First-principles data

compound; space group; system; method; remark; net moment [μB per atom]
Cs3Mn2Cl9; P1; -; r²SCAN+U+rVV10; -; 0.00
rocksalt lutetium monotelluride; -; -; DFT-r2SCAN; -; 0.00
HfWC₂; R-3m, rhombohedral; -; DFT-r2SCAN; -; 0.00
YNiIn₂; Cmcm, orthorhombic; -; DFT-r2SCAN; -; 0.00
Tl₂Cu₂O₃; C2/m, monoclinic; -; r²SCAN+rVV10; the magnetic order is undecided; 0.13
Ag₂CoSn; F-43m, cubic; -; optB88-vdW; -; 0.20
Cs₃FeS₅; C2/m, monoclinic; -; r²SCAN+rVV10; -; 0.00
ZrOsSi; P-62m, hexagonal; -; DFT-r2SCAN; -; 0.00
Cs₆PtS₂; P-62m, hexagonal; -; r²SCAN+rVV10; -; 0.00
Li₂TiO₃ (lithium metatitanate); Immm, orthorhombic; -; DFT-r2SCAN; -; 0.00
LaBN2; R-3m; -; DFT-r2SCAN; -; 0.00
Cu₃SeS₂; Cmcm, orthorhombic; -; r²SCAN+rVV10; -; 0.00
PtBrCl; P2₁, monoclinic; -; r²SCAN+D4; -; 0.00
BOF; Amm2; -; DFT-r2SCAN; -; 0.00
YBiSnTe₄; P2₁/m, monoclinic; -; r²SCAN+rVV10; -; 0.00
AcPO₄; Cmcm, orthorhombic; -; DFT-r2SCAN; -; 0.00
K₂HfF₆ (potassium fluorohafnate); Fm-3m, cubic; -; DFT-HSE06; -; 0.00
Li₃GaAl₂O₆; C2/m, monoclinic; -; DFT-r2SCAN; -; 0.00
CuAgCr2Ti2S8; Imm2; +3% uniaxial strain along [100]; DFT-HSE06; -; 0.43
CaHI; P4/nmm; -; vdW-DF-cx; -; 0.00
CdBeSiO₄; I-4, tetragonal; -; DFT-r2SCAN; -; 0.00
AgAlSiO₄; R-3m, rhombohedral; -; r²SCAN+rVV10; -; 0.00
SrP₂O₆ (strontium metaphosphate); Cc, monoclinic; -; DFT-r2SCAN; -; 0.00
Li₆CuSi₂; P-3m1, trigonal; -; DFT-r2SCAN; -; 0.00
Th₂PaGe₂; P4/mbm, tetragonal; -; DFT-r2SCAN; -; 0.00
Ti₂O₃(CNO)₂; C2/m, monoclinic; -; r²SCAN+rVV10; -; 0.00
CaCd₂As₂; P-3m1, trigonal; -; r²SCAN+rVV10; -; 0.00
VTcF₇; Cmmm, orthorhombic; -; r²SCAN+U; -; 0.00
BaMgTa₂O₆; Fm-3m, cubic; -; DFT-r2SCAN; -; 0.00
Y₂Cu₂In; Cmmm, orthorhombic; -; DFT-r2SCAN; -; 0.00
Fe₂CuGe; F-43m, cubic; -; DFT-r2SCAN; -; 0.00
Li₅Sr₄Mg₁₁P₄; P4/nmm, tetragonal; -; DFT-r2SCAN; -; 0.00